According to r2SCAN, a dilute B solute in ZnTi3N2 [P63/mmc] has an E_sol(B_N) of -0.88 eV, a solution energy of B on the N site at saturation of 0.53 eV and a ΔV per B-for-N substitution of 3.2 Å^3.